Computed values

Calculations on Ba₄As₂O(101) (I4/mmm) on a Ba₂ZnAs₂(010) (Ibam) substrate with r2SCAN+rVV10 yield a W_sep of 0.702 J/m², a shortest interatomic distance across the interface of 3.24 angstrom and an interface dipole potential step ΔV of -0.484 eV.

With r2SCAN, we obtain for ScHfSb in I4/mmm a volume per atom of 22.7 Å3/atom.

With r2SCAN, we obtain for NaCa2ReN4 in Pmn21 a formation energy from the elements of -0.93 eV atom⁻¹.

With WC, we obtain for N₄Zr₅ in R3̄m, #166 (under 15 GPa) a density of states N(E) averaged over approximately EF ± 0.2 eV of 0.442 states/eV per atom.

Calculations on BaO₆TeZr in P3̄1c, #163 (T = 300 K) with r2SCAN yield a single-grain lattice thermal conductivity κl (a axis, 100 nm grain) of 3.7 W/(m K), an intragrain lattice thermal conductivity along b for a grain size of 100 nm of 3.7 W/(m K) and a κL ∥ c (within one 100 nm grain) of 2.0 W/(m K).

Calculations on Ca₄OSb₂ in P2₁/m, #11 with r2SCAN+rVV10 yield a distance between the nearest calcium and oxygen atoms of 2.14 angstrom and a distance between the nearest calcium and antimony atoms of 3.06 angstrom.

With DD-RSH-CAM, we obtain for W on Zn's site in ZnWO3F2 in Cmcm (remark: further charges may be stable) a (4+/3+) thermodynamic transition level above the valence band edge of 3.40 eV, a (4+/3+) thermodynamic transition level below the conduction band edge of 3.41 eV, a (3+/2+) thermodynamic transition level above the valence band edge of 4.32 eV, a (3+/2+) thermodynamic transition level below the conduction band edge of 2.48 eV, a (2+/+) thermodynamic transition level above the valence band edge of 4.63 eV and a (2+/+) thermodynamic transition level below the conduction band edge of 2.18 eV.

With r2SCAN+rVV10, we obtain for CdSnP₂(110) (I4̄2d) on a CuInSe₂(110) (I4̄2d) substrate a W_sep of 1.38 J/m², a shortest interatomic distance across the interface of 2.22 angstrom and an interface dipole potential step ΔV of -0.0501 eV.

With PBEsol, we obtain for Ge₂Ni₂PdRh in P4mm, #99 a density of states N(E) averaged over approximately EF ± 0.4 eV of 0.431 states/eV per atom.

Calculations on BaS₃Sr₂ in P3̄m1, #164 with r2SCAN+rVV10 yield a Bader partial charge averaged over Ba sites of 1.45 e, a Bader partial charge averaged over Sr sites of 1.53 e and a Bader partial charge averaged over S sites of -1.50 e.

Calculations on Ga₂NTi₆ in Fm3̄m, #225 with HSE06 yield a formation energy from the elements of -0.72 eV atom⁻¹.

With r2SCAN, we obtain for FeRh₂Ta in P4/mmm, #123 an unscreened intraband plasma energy of 4.82 eV, a minimum principal-axis bare plasma energy ħω_p,min of 4.61 eV, a lowest volume plasmon energy Ep of 10.49 eV, a solar absorptance of an opaque sample of 42 %, a daylight transmission at 10 nm thickness of 10 % and a width of the energy range where the principal components of Re ε differ in sign of 0.00 eV.